Simulation summary

r²SCAN+rVV10 gives MgAl2Se4 (space group R-3m) an average QTAIM atomic volume of Mg of 5.8 Å³, an average QTAIM atomic volume of Al of 6.6 Å³ and an average QTAIM atomic volume of Se of 37.2 Å³.